DFT results

AgGaTeS (I2_12_12_1, #24) | r²SCAN | volume of the unit cell: 411.4 Å³ | number of atoms in the cell: 16
Pb3ZnSeTe3 (Amm2, #38) | r²SCAN+SOC | volume of the unit cell: 532.0 Å³ | number of formula units Z: 2 | volume per atom: 33.25 Å³
AgGeSb (P63mc) | HSE06 | volume of the unit cell (Z = 2): 143.3 Å³
lithium platinum oxide (Li2PtO2) (Immm, #71) | MACE-MPA-0 (machine-learned potential) | volume of the unit cell: 109.3 Å³ | number of atoms in the cell: 10
lanthanum silver oxide (LaAgO3) (P6_3cm, #185) | PBE | volume of the unit cell: 470.9 Å³ | number of formula units Z: 6
Na-In-Pb compound NaInPb (P4/nmm, #129) | r²SCAN | volume of the unit cell (6 atoms): 179.9 Å³ | volume per atom: 29.99 Å³
LiLa2SbN4 (P21/m) | r²SCAN+rVV10 | volume of the unit cell: 238.4 Å³ | number of atoms in the cell: 16
Cd4S3Te (Pmn2_1, #31) | Stillinger-Weber (force field) | volume of the unit cell (16 atoms): 430.4 Å³